DFT results

r²SCAN with HSE06 band edges gives the V<sub>Na</sub> defect in Na<sub>2</sub>MgSi<sub>5</sub>O<sub>12</sub> pyroxene (site 2e at 0 0.05 0.25) (remark: further charges may be stable) a photoluminescence linewidth at 300 K for recombination of a conduction-band electron with the defect in charge state 0 of 0.89 eV.
r²SCAN with HSE06 band edges predicts that N on O's site in CdZn4O5 (space group I-4m2) (site 4f at 0 0.5 0.06) has a free-to-bound emission linewidth at 300 K (hole capture in charge state -1) of 0.37 eV.
r²SCAN with HSE06 band edges predicts that the Eu<sub>La</sub> defect in La<sub>2</sub>Si<sub>2</sub>O<sub>7</sub> (space group C2/m) has a free-to-bound emission linewidth at 300 K (hole capture in charge state -1) of 0.66 eV.
r²SCAN with HSE06 band edges predicts that the Zn<sub>Si</sub> defect in Zn<sub>2</sub>SiO<sub>4</sub> phase III (remark: further charges may be stable) has a photoluminescence linewidth at 300 K for recombination of a conduction-band electron with the defect in charge state -1 of 0.58 eV.
r²SCAN+rVV10 with HSE06 band edges gives the C<sub>Sb</sub> defect in SrCaMgSbAs (space group Cmc2<sub>1</sub>) (remark: further charges may be stable) a photoluminescence linewidth at 300 K for recombination of a conduction-band electron with the defect in charge state 0 of 0.34 eV.
r²SCAN with HSE06 band edges gives the K<sub>Er</sub> defect in K<sub>4</sub>Er<sub>3</sub>ScO<sub>8</sub> (space group R-3m) (remark: further charges may be stable) a photoluminescence linewidth at 300 K for recombination of a conduction-band electron with the defect in charge state -1 of 0.64 eV.
r²SCAN with HSE06 band edges predicts that the Ni<sub>i</sub> defect in monoclinic ZrO<sub>2</sub> (remark: further charges may be stable) has a free-to-bound emission linewidth at 300 K (hole capture in charge state +1) of 0.67 eV.
r²SCAN with HSE06 band edges predicts that Cl on O's site in Ca3Al2O6 (space group I4/mmm) (site 4e at 0 0 0.3) has a free-to-bound emission linewidth at 300 K (hole capture in charge state 0) of 0.80 eV.